Y2Zr2S7 (space group Fd-3m); DFT-r2SCAN; electron effective mass 0.44 m0
LiCaAlN₂ (space group P2₁/c, no. 14), valence-band holes; r2SCAN+SOC; (PF/τ)_max (300 K) 26 ×10¹⁰ W/(m K² s); (PF/τ)_max (600 K) 51 ×10¹⁰ W/(m K² s); (PF/τ)_max (900 K) 58 ×10¹⁰ W/(m K² s)
HfZrTiRh (space group Imm2, no. 44); DFT-r2SCAN; ωp 2.82 eV; rms band velocity at the Fermi level 2.79 ×10⁵ m/s; electrical resistivity times electron MFP 19.2 ×10⁻¹⁶ Ω m²; minimum plasma frequency 2.25 eV; highest plasma frequency ωp in any direction 3.28 eV; figure of merit ρλ along the optimal transport axis 15.1 ×10⁻¹⁶ Ω m²
RhCu5Zn6 (space group Cmmm); DFT-r2SCAN; σ_abs/V for a small spherical nanoparticle in water at λ = 400–700 nm 23 μm²/μm³; σ_abs/V for a small spherical nanoparticle in water at λ = 700–1350 nm 2.2 μm²/μm³
Sr₄PdPt (space group P4/mmm, no. 123); DFT-r2SCAN; density of states at the Fermi level 0.15 per eV per atom
Fe₄Ni₂Pt (space group Cmmm, no. 65); DFT-r2SCAN; volume 12.2 Å3/atom
ordered LiTa₀.₅Nb₀.₅O₃ (space group P4mm, no. 99); DFT-r2SCAN; energy separation between the two highest valence bands 0.00 eV
RbCu₂(SO₄)₂(OH)·H₂O (space group Cm, no. 8); DFT-r2SCAN; first-neighbor distance r(H–O) 0.97 angstrom; first-neighbor distance r(S–O) 1.45 angstrom; first-neighbor distance r(Cu–O) 1.95 angstrom; first-neighbor distance r(Rb–O) 2.84 angstrom